At the DFT-HSE06 level, Bi$_{2}$Sn$_{2}$Te$_{5}$ in P$\bar{3}$m1, #164 shows a calculated band gap of 0.70 eV. At the DFT-PBEsol level, rocksalt CaS in Fm$\bar{3}$m, #225 shows a highest zone-centre vibration of the computed cell of 254.8 cm⁻¹. According to DFT-HSE06, tetragonal Bi$_{4}$Ti$_{3}$O$_{12}$ has a calculated least direct gap of 3.66 eV. At the DFT-PBEsol level, rocksalt CaSe shows a volume of 25.2 Å³ per atom. At the r2SCAN+rVV10 level, AgCoS$_{2}$ in R3m, #160 shows a density of 5.93 g/cm³ and a cohesive energy of 3.95 eV/atom. At the VASP (PBEsol, Makov-Payne) level, three-coordinate oxygen vacancy neighboring silicon in a 3.5 nm HfO$_{2}$ film with a 3.2 nm SiO$_{2}$ underlayer shows a binding energy of 0.855 eV, a memory window of 4.48 V, a log10 of the retention time in s of 6.62 and a log10 of the erase time in s of -0.993. According to HSEsol, SrCa$_{2}$P$_{2}$ in P$\bar{3}$m1, #164 has a formation energy of -1.26 eV per atom. According to PET-MAD-S 1.6+D3(BJ) (machine-learned potential), a two-dimensional structure of Sb$_{2}$Se$_{2}$Te in R3m, #160 (3-layer slab) has a cleavage energy of 0.38 J/m². According to DFT-r2SCAN, BeB$_{2}$O$_{4}$ in Pc, #7 has a density of 3.20 g/cm³ and a cohesive energy of 6.60 eV/atom. According to PBEsol with the coupling to phonons, BaRu$_{2}$P$_{2}$ in I4/mmm, #139 has a Sommerfeld coefficient γ of 4.47 mJ/(mol K²). According to DFT-r2SCAN, Cs$_{2}$BiReO$_{6}$ in R3m, #160 has a density of 7.28 g/cm³, an energy above competing phases of 114 meV/atom and a cohesive energy of 4.54 eV/atom. According to r2SCAN+rVV10, CsCl-type CsF in Pm-3m has a density of 5.42 g/cm³, an energy above competing phases of 50 meV/atom and a cohesive energy of 3.70 eV/atom. Measurements on CsF (Fm-3m) find a density of 4.64 g/cm³ (single crystal) and a cohesive energy of 169 kcal/mol, or 3.66 eV per atom (six-coordinate structure).